First-principles data

At the HSE06 hybrid DFT level, Pd replacing Ta (Pd_{Ta}) in a-O-Ta (28.6 at.% Ta, balance O) (remark: this method missed its lab check; a learned potential made the glass) shows a standard deviation over sites of the vertical level above valence band (charge 0 to -1) of 0.36 eV, a standard deviation over sites of the vertical level above valence band (charge -1 to 0) of 0.35 eV, a standard deviation over sites of the vertical level above valence band (charge -1 to -2) of 0.68 eV, a standard deviation over sites of the vertical level above valence band (charge -2 to -1) of 0.24 eV, a standard deviation over sites of the vertical level above valence band (charge -2 to -3) of 0.36 eV and a standard deviation over sites of the vertical level above valence band (charge -3 to -2) of 0.36 eV.
According to HSE06 hybrid DFT, Si replacing Hf (Si_{Hf}) in a-O-La-Hf (18.2 at.% La and 18.2 at.% Hf, balance O) (remark: this method missed its lab check; a learned potential made the glass) has a standard deviation over sites of the vertical level above valence band (charge -2 to -1) of 0.27 eV.
At the HSE06 hybrid DFT level, N replacing O (N_{O}) in a-O-Hf (33.3 at.% Hf, balance O) (remark: this method missed its lab check; a learned potential made the glass) shows a standard deviation over sites of the vertical level above valence band (charge 0 to +1) of 0.18 eV, a standard deviation over sites of the vertical level above valence band (charge 0 to -1) of 0.34 eV and a standard deviation over sites of the vertical level above valence band (charge -1 to 0) of 0.38 eV.
At the HSE06 hybrid DFT level, interstitial F (F_{i}) in a-Al-N (50 at.% N, balance Al) (remark: this method missed its lab check in oxides; a learned potential made the glass; only 3 of 6 sites gave a value) shows a standard deviation over sites of the vertical level above valence band (charge 0 to -1) of 0.17 eV.